Calculations on Se6 Sn1 Te2 in No. 12 with r²SCAN+rVV10 yield a layer electron affinity of 4.93 eV, a layer thickness between outermost nuclei of 3.36 Å, a layer spacing in the crystal of 6.24 Å and a shortest contact between layers of 3.67 Å.